First-principles data

compound, symmetry, theory, volume [Å³ per atom]
tetragonal LiAlGeS4, I-4, r2SCAN, 22
orthorhombic Pt2HfSi, Cmcm, r2SCAN, 16
monoclinic ZrNb3Mn8, Cm, r2SCAN, 15
Li5Ti7Os6, P4/mmm, r2SCAN+rVV10, 16